Computed values

Within r²SCAN, monoclinic Ni6AuZn2 in No. 12 is found to have a slope of ln(magnetic moment) vs. ln(volume) of 3.10 and a B of 181 GPa. Within r²SCAN, hexagonal CrV4S8 in No. 194 is found to have a slope of ln(magnetic moment) vs. ln(volume) of 3.96 and a B of 64.8 GPa. TiCoIrIn in F-43m was studied in r²SCAN, where its slope of ln(magnetic moment) vs. ln(volume) equals 0.99 and its B equals 186 GPa. Within r²SCAN, ZrTaV2Ge2 in P4mm is found to have a slope of ln(magnetic moment) vs. ln(volume) of 9.13 and a B of 164 GPa. cubic AgCdCr4Se8 in No. 216 was studied in r²SCAN, where its slope of ln(magnetic moment) vs. ln(volume) equals 0.56 and its B equals 71.8 GPa. Within r²SCAN, tetragonal ScTi2Fe3 in No. 123 is found to have a slope of ln(magnetic moment) vs. ln(volume) of 1.76 and a B of 86.5 GPa. Sc6AlSi2 in Immm was studied in r²SCAN, where its slope of ln(magnetic moment) vs. ln(volume) equals 1.05. orthorhombic CrRhP in No. 62 was studied in r²SCAN, where its slope of ln(magnetic moment) vs. ln(volume) equals 0.80 and its B equals 179 GPa. Within r²SCAN, Cu3(AsF6)F6 in Im-3m is found to have a slope of ln(magnetic moment) vs. ln(volume) of 0.08 and a B of 90.1 GPa. Sr3NbO6 in P21/c was studied in r²SCAN, where its slope of ln(magnetic moment) vs. ln(volume) equals 0.23 and its B equals 105 GPa. orthorhombic CeRhSi2 in No. 63 was studied in r²SCAN, where its slope of ln(magnetic moment) vs. ln(volume) equals 3.43 and its B equals 104 GPa. Within r²SCAN, TiNi6In in P4/mmm is found to have a slope of ln(magnetic moment) vs. ln(volume) of 2.00 and a B of 192 GPa. Within r²SCAN, monoclinic Pd8Pt2Ag in No. 12 is found to have a slope of ln(magnetic moment) vs. ln(volume) of 3.46 and a B of 185 GPa. In the lab, CrTe (P63/mmc) shows a bulk modulus of 45.2 GPa. NiAs-type CrTe in P63/mmc was studied in r²SCAN, where its slope of ln(magnetic moment) vs. ln(volume) equals 0.27 and its B equals 65.3 GPa. Within r²SCAN, rhombohedral Hf2CuAl3 in No. 166 is found to have a slope of ln(magnetic moment) vs. ln(volume) of 0.73 and a B of 134 GPa. Within r²SCAN+rVV10, tetragonal Cs9InO4 in No. 140 is found to have a slope of ln(magnetic moment) vs. ln(volume) of -0.20 and a B of 3.7 GPa. tetragonal Ti4MnIn3 in No. 123 was studied in r²SCAN, where its slope of ln(magnetic moment) vs. ln(volume) equals 10.1 and its B equals 106 GPa. Co8N in Fm-3m was studied in r²SCAN, where its slope of ln(magnetic moment) vs. ln(volume) equals 0.57 and its B equals 226 GPa. hexagonal MgFe6P4 in No. 187 was studied in r²SCAN, where its slope of ln(magnetic moment) vs. ln(volume) equals 2.52 and its B equals 119 GPa. rhombohedral LaFe in No. 166 was studied in r²SCAN+rVV10, where its slope of ln(magnetic moment) vs. ln(volume) equals 0.95 and its B equals 24.8 GPa.